Simulation summary

Zr3GaC in Pm-3m, #221
functional: PET-MAD-S 1.6 (machine-learned potential)
shear modulus (Hill average): 80.23 GPa
Young's modulus (Hill average): 199.3 GPa
elastic constant C11: 267.0 GPa
elastic constant C12: 59.53 GPa
elastic constant C44: 67.50 GPa
Poisson's ratio (Hill average): 0.242

PbPdSe2O6 in C2/c, #15
functional: HSE06 hybrid DFT
calculated smallest direct gap: 3.554 eV
hole mass (harmonic mean over directions): 1.367 m_e